First-principles data

Pt<sub>2</sub>NiV (Pmmn)
functional: DFT (r2SCAN)
mean atoms-in-molecules (AIM) basin volume for V: 8.8 Å^3
mean atoms-in-molecules (AIM) basin volume for Ni: 10.5 Å^3
mean atoms-in-molecules (AIM) basin volume for Pt: 17.1 Å^3

In<sub>3</sub>Ba<sub>4</sub> (C2/c)
functional: DFT (r2SCAN)
mean atoms-in-molecules (AIM) basin volume for Ba: 35.2 Å^3
mean atoms-in-molecules (AIM) basin volume for In: 47.3 Å^3

Al<sub>4</sub>Pt<sub>3</sub>PdBa<sub>2</sub> (P-4m2)
functional: DFT (r2SCAN)
mean atoms-in-molecules (AIM) basin volume for Ba: 24.0 Å^3
mean atoms-in-molecules (AIM) basin volume for Pd: 24.8 Å^3
mean atoms-in-molecules (AIM) basin volume for Pt: 33.7 Å^3
mean atoms-in-molecules (AIM) basin volume for Al: 9.2 Å^3

LaKSe<sub>4</sub> (P4/nbm)
functional: r2SCAN+rVV10
mean atoms-in-molecules (AIM) basin volume for K: 21.5 Å^3
mean atoms-in-molecules (AIM) basin volume for La: 21.4 Å^3
mean atoms-in-molecules (AIM) basin volume for Se: 31.9 Å^3

HfInCuSe<sub>2</sub>S (Cmcm)
functional: DFT (r2SCAN)
mean atoms-in-molecules (AIM) basin volume for Cu: 12.8 Å^3
mean atoms-in-molecules (AIM) basin volume for In: 26.2 Å^3
mean atoms-in-molecules (AIM) basin volume for Hf: 12.9 Å^3
mean atoms-in-molecules (AIM) basin volume for Se: 29.4 Å^3
mean atoms-in-molecules (AIM) basin volume for S: 22.9 Å^3

NaIrS<sub>2</sub>O<sub>8</sub> (C2/m)
functional: DFT (r2SCAN)
mean atoms-in-molecules (AIM) basin volume for Na: 8.9 Å^3
mean atoms-in-molecules (AIM) basin volume for Ir: 13.3 Å^3
mean atoms-in-molecules (AIM) basin volume for S: 3.6 Å^3
mean atoms-in-molecules (AIM) basin volume for O: 14.5 Å^3

IrSrSi<sub>3</sub> (I4mm)
functional: DFT (r2SCAN)
mean atoms-in-molecules (AIM) basin volume for Sr: 16.7 Å^3
mean atoms-in-molecules (AIM) basin volume for Ir: 26.0 Å^3
mean atoms-in-molecules (AIM) basin volume for Si: 16.2 Å^3

PdSrP (I4<sub>1</sub>md)
functional: DFT (r2SCAN)
mean atoms-in-molecules (AIM) basin volume for Sr: 18.0 Å^3
mean atoms-in-molecules (AIM) basin volume for Pd: 23.0 Å^3
mean atoms-in-molecules (AIM) basin volume for P: 24.1 Å^3

In<sub>5</sub>Sb (Amm2)
functional: DFT (r2SCAN)
mean atoms-in-molecules (AIM) basin volume for In: 26.4 Å^3
mean atoms-in-molecules (AIM) basin volume for Sb: 32.4 Å^3

Mo<sub>2</sub>V<sub>5</sub> (C2/m)
functional: DFT (r2SCAN)
mean atoms-in-molecules (AIM) basin volume for V: 12.0 Å^3
mean atoms-in-molecules (AIM) basin volume for Mo: 18.6 Å^3

Nd5Bi3 (P63/mcm)
functional: r2SCAN+rVV10
mean atoms-in-molecules (AIM) basin volume for Nd: 26.4 Å^3
mean atoms-in-molecules (AIM) basin volume for Bi: 40.2 Å^3

MgAs<sub>4</sub> (P2<sub>1</sub>/c)
functional: DFT (r2SCAN)
mean atoms-in-molecules (AIM) basin volume for Mg: 6.7 Å^3
mean atoms-in-molecules (AIM) basin volume for As: 27.6 Å^3

barium trisulfide (BaS<sub>3</sub>) (P2<sub>1</sub>2<sub>1</sub>2)
functional: r2SCAN+rVV10
mean atoms-in-molecules (AIM) basin volume for Ba: 26.5 Å^3
mean atoms-in-molecules (AIM) basin volume for S: 26.5 Å^3

InNiMg<sub>4</sub> (C2/c)
functional: DFT (r2SCAN)
mean atoms-in-molecules (AIM) basin volume for Mg: 8.6 Å^3
mean atoms-in-molecules (AIM) basin volume for Ni: 35.9 Å^3
mean atoms-in-molecules (AIM) basin volume for In: 51.8 Å^3

Ca2FeN2 (C2/m)
functional: DFT (r2SCAN)
mean atoms-in-molecules (AIM) basin volume for Ca: 13.3 Å^3
mean atoms-in-molecules (AIM) basin volume for Fe: 17.8 Å^3
mean atoms-in-molecules (AIM) basin volume for N: 16.8 Å^3

RbNa2Sn2I7 (Imm2)
functional: r2SCAN+rVV10
mean atoms-in-molecules (AIM) basin volume for Rb: 35.6 Å^3
mean atoms-in-molecules (AIM) basin volume for Na: 10.0 Å^3
mean atoms-in-molecules (AIM) basin volume for Sn: 24.6 Å^3
mean atoms-in-molecules (AIM) basin volume for I: 53.2 Å^3

AuAsSe (P1)
functional: DFT (r2SCAN)
mean atoms-in-molecules (AIM) basin volume for Au: 23.5 Å^3
mean atoms-in-molecules (AIM) basin volume for As: 20.9 Å^3
mean atoms-in-molecules (AIM) basin volume for Se: 23.5 Å^3

Al<sub>2</sub>Pd<sub>2</sub>La (I4/mmm)
functional: DFT (r2SCAN)
mean atoms-in-molecules (AIM) basin volume for La: 22.5 Å^3
mean atoms-in-molecules (AIM) basin volume for Pd: 26.0 Å^3
mean atoms-in-molecules (AIM) basin volume for Al: 12.8 Å^3

Hf3Ni4Bi2Sb2 (I-42m)
functional: DFT (r2SCAN)
mean atoms-in-molecules (AIM) basin volume for Hf: 14.8 Å^3
mean atoms-in-molecules (AIM) basin volume for Ni: 16.6 Å^3
mean atoms-in-molecules (AIM) basin volume for Bi: 30.4 Å^3
mean atoms-in-molecules (AIM) basin volume for Sb: 26.7 Å^3

Rh3Be5 (Cmmm)
functional: DFT (r2SCAN)
mean atoms-in-molecules (AIM) basin volume for Rh: 22.7 Å^3
mean atoms-in-molecules (AIM) basin volume for Be: 2.4 Å^3

SnPO<sub>5</sub>H (P-1)
functional: DFT (r2SCAN)
mean atoms-in-molecules (AIM) basin volume for Sn: 9.5 Å^3
mean atoms-in-molecules (AIM) basin volume for H: 1.8 Å^3
mean atoms-in-molecules (AIM) basin volume for P: 2.7 Å^3
mean atoms-in-molecules (AIM) basin volume for O: 15.7 Å^3

NaYPO<sub>4</sub>F (C2/m)
functional: DFT (r2SCAN)
mean atoms-in-molecules (AIM) basin volume for Na: 8.6 Å^3
mean atoms-in-molecules (AIM) basin volume for Y: 11.8 Å^3
mean atoms-in-molecules (AIM) basin volume for P: 2.7 Å^3
mean atoms-in-molecules (AIM) basin volume for O: 14.9 Å^3
mean atoms-in-molecules (AIM) basin volume for F: 13.6 Å^3

Dion–Jacobson potassium calcium niobate (P2<sub>1</sub>/m)
functional: DFT (r2SCAN)
mean atoms-in-molecules (AIM) basin volume for K: 20.2 Å^3
mean atoms-in-molecules (AIM) basin volume for Ca: 11.6 Å^3
mean atoms-in-molecules (AIM) basin volume for Nb: 9.2 Å^3
mean atoms-in-molecules (AIM) basin volume for O: 14.7 Å^3

Ga<sub>4</sub>Cu<sub>3</sub>PdSr<sub>2</sub> (P-4m2)
functional: DFT (r2SCAN)
mean atoms-in-molecules (AIM) basin volume for Sr: 18.4 Å^3
mean atoms-in-molecules (AIM) basin volume for Pd: 22.1 Å^3
mean atoms-in-molecules (AIM) basin volume for Cu: 18.3 Å^3
mean atoms-in-molecules (AIM) basin volume for Ga: 19.2 Å^3